Computed values

BaCaIrLa2 (P4/mmm) by DFT (r2SCAN) → unscreened free-carrier plasma energy ħω_p 2.62 eV, energy of the lowest plasmon mode 9.60 eV, −ε1/ε2 at 633 nm 0.06, solar absorptance αs (opaque) 46 %, light transmittance τv of a 10 nm layer 30 %, width of the hyperbolic frequency range 0.00 eV
CuHg2InSe4 (Cm) by DFT (r2SCAN) → frequency of the lowest Γ-point optical mode (negative values denote imaginary frequencies) 20.78 cm⁻¹
KN5Zr4 (R-3m) by DFT (PBEsol) → area-weighted mean surface energy from the Wulff construction 0.95 J/m^2, Wulff area fraction of the main facet family 56 %, flatness of the crystal's equilibrium form 2.28, particle elongation (Gibbs–Wulff construction) 1, sphericity of the Wulff shape 0.75, formation energy ΔEf for a 5 nm crystallite -1.504 eV per atom
Ba2GeIrPt (P4/nmm) by DFT (r2SCAN) → unscreened free-carrier plasma energy ħω_p 2.23 eV, minimum Drude plasma frequency over polarization directions 1.16 eV, energy of the lowest plasmon mode 11.60 eV, solar absorptance αs (opaque) 60 %, light transmittance τv of a 10 nm layer 40 %, width of the hyperbolic frequency range 0.00 eV
Hf4InZr (C2/m) by DFT (r2SCAN) → Hf 5d contribution to N(EF) in states per eV per Hf atom 1.01, Zr 4d contribution to N(EF) in states per eV per Zr atom 1.33, In 5s contribution to N(EF) in states per eV per In atom 0.037, In 5p contribution to N(EF) in states per eV per In atom 0.24
Bi2Ca2O5 (P21/c) by DFT (r2SCAN) → stiffness matrix element C44 39.6 GPa, stiffness matrix element C55 27.7 GPa, stiffness matrix element C66 30.0 GPa, stiffness matrix element C15 -29.9 GPa, stiffness matrix element C25 -10.1 GPa, stiffness matrix element C35 -19.5 GPa
MgO8V3 (Cm) by r2SCAN+U shifted to the HSE06 gap → index of refraction at 589 nm for light polarized 3° from the c-axis 2.05, refractive index nb at 589 nm 2.94, RI at 589 nm (almost normal to the bc plane) 2.82
BaF4Zn (Cmc21), V_Ba, at the defect's most favorable μ limit by r2SCAN with HSE06 band edges (remark: further charges may be stable) → ΔHf (EF = E_VBM + Eg/2) -1.43 eV
Pd3S8V2 (P-3m1), hole transport by r2SCAN + SOC (remark: The undoped crystal's own electrons and holes change the coefficient by 10 μV/K or more up to 10¹⁹ per cm³ at 900 K, and the second set's often at heavier doping and lower temperature too. Those values hang on the gap, and on giving electrons and holes the same relaxation time. r2SCAN usually makes a gap too narrow. HSE06 gives these bands a gap of 1.71 eV) → absolute Seebeck coefficient S(T = 300 K) at doping level N = 1e+18 cm⁻³ 666 μV K⁻¹, absolute Seebeck coefficient S(T = 300 K) at doping level N = 1e+19 cm⁻³ 468 μV K⁻¹, absolute Seebeck coefficient S(T = 300 K) at doping level N = 1e+20 cm⁻³ 275 μV K⁻¹, absolute Seebeck coefficient S(T = 300 K) at doping level N = 1e+21 cm⁻³ 108 μV K⁻¹
MgPu2Br6 (C2/m) by r2SCAN+rVV10 → ΔEf -1.74 eV per atom
Au4Zn2In (Cmcm) by DFT (r2SCAN) → Au–Zn nearest-neighbor distance 2.60 Å, Au–In nearest-neighbor distance 2.66 Å
Ni7Ti6Zn16 (Fm-3m) by DFT (r2SCAN) → saturation magnetisation μ_0M_s 0.19 T, Fermi-level spin polarization 1 %
BaIn2O6Sr2 (I4mm) by DFT (r2SCAN) → NLO coefficient d_powder 0.78 pm/V, max. d_SHG (all polarizations parallel) 0.94 pm/V, Miller's delta 0.028 pm/V
C13H20O3 (P-1) by r2SCAN+rVV10 → C 2p electron count per atom (filled states) 2.8, occupied C 2p band center relative to the valence band maximum -4.67 eV, H 1s electron count per atom (filled states) 0.7, occupied H 1s band center relative to the valence band maximum -4.76 eV, O 2p electron count per atom (filled states) 4.6, occupied O 2p band center relative to the valence band maximum -3.53 eV
CsPdRbSe2 (Imm2), (1 0 0) face, 7.6 Å thin film by HISS (remark: doubtful: it includes the strain energy of another functional's geometry) → surface energy γ 0.56 J/m^2
MgN14P8 (Cmcm) by hybrid DFT (HSE06) → ΔEf -0.52 eV per atom